antifluorite sodium sulfide by vdW-DF2 → unit cell volume 285.5 Å³, number of formula units Z 4
monoclinic aluminum phosphate in P2<sub>1</sub> by GGA-PBE → unit cell volume 194.1 Å³, number of atoms in the cell 12